Calculated properties

PbBe3S4 (space group P-43m) / PBEsol+D3(BJ) / cell volume: 144.6 Å³ / number of formula units Z: 1 / volume per atom: 18.07 Å³
Cd2BaSb2 (space group P-3m1) / PET-MAD-S 1.6 (machine-learned potential) / unit cell volume: 163.5 Å³ / number of atoms in the cell: 5 / volume per atom: 32.70 Å³
TlLu (space group Pm-3m) / DFT (r2SCAN) / unit cell volume (2 atoms): 51.08 Å³
Ag2NaCsTe2 (space group P-3m1) / hybrid DFT (HSE06) / cell volume V: 189.8 Å³ / number of formula units Z: 1
AlGaIn2Se6 (space group R3) / DFT (PBE) / cell volume V (hexagonal axes): 721.5 Å³ / number of formula units Z: 3 / volume per atom: 24.05 Å³
Ti5NbIn4 (space group P4/mmm) / DFT (r2SCAN) / unit cell volume: 189.8 Å³ / number of formula units Z: 1 / volume per atom: 18.98 Å³
CuAuSrSi2 (space group I-4m2) / HSE12s+SOC / volume of the conventional unit cell (Z = 2): 186.5 Å³
AgPt5Sc6 (space group Immm) / DFT (r2SCAN) / unit-cell volume (24 atoms): 432.0 Å³ / volume per atom: 18.00 Å³
CoFeMo2N4 (space group P21/m) / DFT (r2SCAN) / cell volume: 154.6 Å³ / number of formula units Z: 2
AlIn3AsP2Sb (space group Ima2) / DFT (PBE) / unit cell volume: 891.3 Å³ / number of formula units Z: 4 / volume per atom: 27.85 Å³
fcc palladium / DFT (PBE) / unit cell volume (4 atoms): 61.31 Å³ / volume per atom: 15.33 Å³
Hg2Cd2SSe3 (space group P3m1) / DFT (r2SCAN) / volume of the conventional unit cell (8 atoms): 226.6 Å³